Sr2SiO4 in Fddd, at 300 K by r²SCAN -> lattice thermal conductivity (a) 4.0 W/(m K), lattice thermal conductivity (b) 5.5 W/(m K), lattice thermal conductivity (c) 4.1 W/(m K)
CrVO4-type indium phosphate, at 600 kelvin by r²SCAN -> lattice thermal conductivity (a) 6.6 W/(m K), lattice thermal conductivity (b) 3.8 W/(m K), lattice thermal conductivity (c) 4.6 W/(m K)
bartelkeite (PbFeGe3O7(OH)2·H2O), at 300 kelvin by r2SCAN+U -> lattice thermal conductivity 2.2 W/(m K), isotopically pure lattice thermal conductivity 2.2 W/(m K), lattice thermal conductivity in 100 nm grains 1.8 W/(m K), lattice thermal diffusivity 0.88 mm²/s, isochoric heat capacity 2.53 MJ/(m³ K)
α-zinc phosphate, at 300 kelvin by r²SCAN -> lattice thermal conductivity 2.3 W/(m K), isotopically pure lattice thermal conductivity 2.3 W/(m K), lattice thermal conductivity in 100 nm grains 1.8 W/(m K), lattice thermal diffusivity 1.0 mm²/s, isochoric heat capacity 2.18 MJ/(m³ K), heat capacity weighted anharmonic linewidth percent of frequency 2.9